According to DFT-HSE06, Ba4NaCuO6 (space group C2/m) (remark: doubtful: the cell and its end members may not have kept one structure) has an energy relative to the composition-weighted average of Ba2NaO3 and Ba2CuO3 in their Immm forms of -189.3 meV/atom.